1. Ba2NiIrO6 [Fm-3m], at 600 K: r²SCAN+U frequency below which heat is carried in 100 nm grains (50%) 80 cm-1, frequency below which heat is carried in 100 nm grains (90%) 170 cm-1
2. AlKTe$_{2}$ [I4/mcm], at 300 K: r²SCAN+rVV10 frequency below which heat is carried in 100 nm grains (50%) 62 cm-1, frequency below which heat is carried in 100 nm grains (90%) 305 cm-1
3. Al2Se2S [C2/m], at 600 K: r²SCAN+rVV10 frequency below which heat is carried in 100 nm grains (50%) 60 cm-1, frequency below which heat is carried in 100 nm grains (90%) 130 cm-1
4. BaSe$_{2}$S [P$\bar{4}$2$_{1}$m], at 300 K: r²SCAN+rVV10 frequency below which heat is carried in 100 nm grains (50%) 44 cm-1, frequency below which heat is carried in 100 nm grains (90%) 91 cm-1